* Rb2Ag2HfSe4 [C222]: r2SCAN+rVV10 total spin moment 0.00 μB/formula unit
* NiPd4SnSi [P4/mmm]: r²SCAN total spin moment 0.00 μB/formula unit
* Lu3Co13B2 [Cmmm]: r²SCAN (remark: the magnetic order is undecided) total spin moment 0.00 μB/formula unit
* defect pyrochlore TlNbO3: r²SCAN total spin moment 0.00 μB/formula unit
* CoPd [P-3m1]: HSE total spin moment 2.3 μB/formula unit
* MnRuSb6 [C2/m]: r2SCAN+rVV10 total spin moment 3.02 μB/formula unit
* Li3MgGeP3 [Cc]: r²SCAN total spin moment 0.00 μB/formula unit
* WFe2CoP2 [Pmn21]: revTPSS (remark: the magnetic order is undecided) total spin moment 2.38 μB/formula unit
* Li2TaO3 [Pc]: r²SCAN total spin moment 0.00 μB/formula unit
* Mg3ZrCu8 [P3m1]: r²SCAN total spin moment 0.00 μB/formula unit
* La4CoC3 [Pm-3m]: r²SCAN total spin moment 2.99 μB/formula unit
* Co2Zr2TaN5 [Cm]: r²SCAN total spin moment 0.00 μB/formula unit
* CuNbO3 [C2/m]: r2SCAN+U total spin moment 0.00 μB/formula unit
* Mo2InGaO6 [Pm]: BEEF-vdW (remark: another spin order may be lower) total spin moment 3.94 μB/formula unit
* Ni4TiGeO8 [F-43m]: PBEsol+U (remark: not the ground state) total spin moment 8.00 μB/formula unit
* Ir4Si5 [P21/m]: r²SCAN total spin moment 0.00 μB/formula unit
* Ca3ZrO5 [Pmc21]: r²SCAN total spin moment 0.00 μB/formula unit
* ThReB4 [Cmmm]: r²SCAN total spin moment 0.00 μB/formula unit
* Hf3VO8 [C222]: GGA-PBEsol (remark: another spin order may be lower) total spin moment 1.00 μB/formula unit
* GeCl3 [R-3c]: r2SCAN+rVV10 total spin moment 0.00 μB/formula unit
* Ba5Re2N8 [P-4]: GGA-PBE total spin moment 0.00 μB/formula unit
* Ca2Co3PdGe2P2 [C2]: DFT-LDA (remark: another spin order may be lower) total spin moment 1.46 μB/formula unit
* HgCd2BeTe4 [Cmc21]: r2SCAN+rVV10 total spin moment 0.00 μB/formula unit
* Ba7PbCl16 [Pm]: r2SCAN+rVV10 total spin moment 0.00 μB/formula unit
* Na2MnHf2Te6 [C2/m]: r2SCAN+rVV10 total spin moment 0.00 μB/formula unit
* Ge4Se9 [Pca21]: r2SCAN+D4 total spin moment 0.00 μB/formula unit
* Ti2Co3CuGa2 [P4/nmm]: GGA-PBEsol (remark: the magnetic order is undecided) total spin moment 0.68 μB/formula unit
* filled skutterudite NdFe4P12: r2SCAN+rVV10 (remark: 4f moments left out) total spin moment 0.00 μB/formula unit
* Yb3SiO5 [I4/mcm]: r²SCAN total spin moment 0.00 μB/formula unit
* ScHf2Ir2PtSnBiTe [Cm]: r²SCAN total spin moment 0.00 μB/formula unit
* Ba2ReO5(CN) [P4mm]: r2SCAN+rVV10 total spin moment 0.00 μB/formula unit
* K4CuP2S8 [P-1]: HSE (remark: other calculations of this phase find no net moment) total spin moment 1.00 μB/formula unit